Simulation summary

We ran r²SCAN+rVV10 on C6H16BrN (P2_1) and found that its single-crystal elastic constant C46 is 0.6 GPa.
We ran r2SCAN on the potassium lithium iridium oxide KLi6IrO6 (R-3m) and found that its single-crystal elastic constant C11 is 162 GPa, its single-crystal elastic constant C12 is 78.1 GPa, its single-crystal elastic constant C13 is 57.0 GPa, its single-crystal elastic constant C33 is 203 GPa, its single-crystal elastic constant C44 is 60.6 GPa and its single-crystal elastic constant C14 is 14.5 GPa.
When the iron cobalt aluminum boride FeCoAlB2 (Amm2) is calculated with r2SCAN, the single-crystal elastic constant C11 is 318 GPa, the single-crystal elastic constant C12 is 118 GPa, the single-crystal elastic constant C13 is 144 GPa, the single-crystal elastic constant C22 is 415 GPa, the single-crystal elastic constant C23 is 169 GPa and the single-crystal elastic constant C33 is 390 GPa.
When YAu3Al3 (P21/m) is calculated with r2SCAN, the single-crystal elastic constant C11 is 129 GPa, the single-crystal elastic constant C12 is 87.2 GPa, the single-crystal elastic constant C13 is 84.6 GPa, the single-crystal elastic constant C22 is 188 GPa, the single-crystal elastic constant C23 is 73.8 GPa and the single-crystal elastic constant C33 is 179 GPa.
When La2MgAg2 (P4/mbm) is calculated with r2SCAN, the single-crystal elastic constant C11 is 63.0 GPa, the single-crystal elastic constant C12 is 42.9 GPa, the single-crystal elastic constant C13 is 47.9 GPa, the single-crystal elastic constant C33 is 63.9 GPa, the single-crystal elastic constant C44 is 21.5 GPa and the single-crystal elastic constant C66 is 18.5 GPa.
We ran r2SCAN on Ti4NbZn intermetallic (C2/m) and found that its single-crystal elastic constant C11 is 196 GPa, its single-crystal elastic constant C12 is 94.1 GPa, its single-crystal elastic constant C13 is 69.1 GPa, its single-crystal elastic constant C22 is 140 GPa, its single-crystal elastic constant C23 is 119 GPa and its single-crystal elastic constant C33 is 186 GPa.
We ran r²SCAN+rVV10 on C12H10Cu3N36O2 (P-1) and found that its single-crystal elastic constant C24 is -7.4 GPa, its single-crystal elastic constant C25 is 7.3 GPa, its single-crystal elastic constant C26 is -10.0 GPa, its single-crystal elastic constant C34 is 17.6 GPa, its single-crystal elastic constant C35 is 26.5 GPa and its single-crystal elastic constant C36 is -6.8 GPa.
When As2 La6 P1 Sb3 (C2/m) is calculated with r²SCAN+rVV10, the single-crystal elastic constant C46 is -9.8 GPa.
We ran r²SCAN+rVV10 on C10H11NO4 (P-1) and found that its single-crystal elastic constant C44 is 13.3 GPa, its single-crystal elastic constant C55 is 11.2 GPa, its single-crystal elastic constant C66 is 8.8 GPa, its single-crystal elastic constant C14 is -5.6 GPa, its single-crystal elastic constant C15 is 3.9 GPa and its single-crystal elastic constant C16 is -6.8 GPa.
When Nb1 P1 Si1 (P4/nmm) is calculated with r2SCAN, the single-crystal elastic constant C11 is 333 GPa, the single-crystal elastic constant C12 is 87.2 GPa, the single-crystal elastic constant C13 is 83.9 GPa, the single-crystal elastic constant C33 is 397 GPa, the single-crystal elastic constant C44 is 52.6 GPa and the single-crystal elastic constant C66 is 155 GPa.
We ran r2SCAN on CaY2Ir2 (P4/mbm) and found that its single-crystal elastic constant C11 is 132 GPa, its single-crystal elastic constant C12 is 68.5 GPa, its single-crystal elastic constant C13 is 82.2 GPa, its single-crystal elastic constant C33 is 111 GPa, its single-crystal elastic constant C44 is 34.5 GPa and its single-crystal elastic constant C66 is 37.4 GPa.
We ran r2SCAN on the hafnium zirconium tantalum nitride HfZr2TaN4 (P2/m) and found that its single-crystal elastic constant C46 is 60.9 GPa.
When pyrochlore indium disilicate is calculated with r2SCAN, the single-crystal elastic constant C11 is 468 GPa, the single-crystal elastic constant C12 is 160 GPa and the single-crystal elastic constant C44 is 86.1 GPa.
We ran r²SCAN+rVV10 on the yttrium zinc antimonide Y2ZnSb (Amm2) and found that its single-crystal elastic constant C44 is 42.1 GPa, its single-crystal elastic constant C55 is 38.0 GPa and its single-crystal elastic constant C66 is 80.0 GPa.
When Nb2Pd3S8 (Pbam) is calculated with r2SCAN, the single-crystal elastic constant C44 is 13.2 GPa, the single-crystal elastic constant C55 is 16.7 GPa and the single-crystal elastic constant C66 is 31.7 GPa.
We ran r²SCAN+rVV10 on ZrSnS3 (P21/m) and found that its single-crystal elastic constant C46 is 2.3 GPa.
When the silver copper fluoride AgCuF3 (C2/m) is calculated with r2SCAN, the single-crystal elastic constant C46 is 0.4 GPa.
We ran r2SCAN on strontium zinc oxysulfide (SrZnOS) (P6_3mc) and found that its single-crystal elastic constant C11 is 121 GPa, its single-crystal elastic constant C12 is 54.0 GPa, its single-crystal elastic constant C13 is 47.3 GPa, its single-crystal elastic constant C33 is 96.6 GPa and its single-crystal elastic constant C44 is 35.6 GPa.
We ran r2SCAN on Ti2MoGa3 intermetallic (Cmmm) and found that its single-crystal elastic constant C44 is 73.8 GPa, its single-crystal elastic constant C55 is 140 GPa and its single-crystal elastic constant C66 is 57.8 GPa.
When Sr2PdAg3 intermetallic (Pmm2) is calculated with r2SCAN, the single-crystal elastic constant C44 is 15.0 GPa, the single-crystal elastic constant C55 is 18.3 GPa and the single-crystal elastic constant C66 is 19.9 GPa.
We ran r2SCAN on the iridium copper boride Ir2CuB (Cmcm) and found that its single-crystal elastic constant C11 is 409 GPa, its single-crystal elastic constant C12 is 234 GPa, its single-crystal elastic constant C13 is 181 GPa, its single-crystal elastic constant C22 is 278 GPa, its single-crystal elastic constant C23 is 204 GPa and its single-crystal elastic constant C33 is 518 GPa.
When P2Se3 (P21/c) is calculated with r²SCAN+rVV10, the single-crystal elastic constant C46 is 1.7 GPa.
We ran r2SCAN on Ti3Ga5 (Pmmm) and found that its single-crystal elastic constant C44 is 84.6 GPa, its single-crystal elastic constant C55 is 75.9 GPa and its single-crystal elastic constant C66 is 95.1 GPa.
We ran r2SCAN on RhPd2Pt2 (C2/m) and found that its single-crystal elastic constant C44 is 117 GPa, its single-crystal elastic constant C55 is 70.1 GPa, its single-crystal elastic constant C66 is 115 GPa, its single-crystal elastic constant C15 is -30.3 GPa, its single-crystal elastic constant C25 is -0.4 GPa and its single-crystal elastic constant C35 is 34.4 GPa.